With r2SCAN, we obtain for cubic V₆NiAu (Pm3̄) a net moment of 0.00 μB per atom. With HSE06, we obtain for rhombohedral SrCaNI (R3m) a theoretical band gap of 3.12 eV.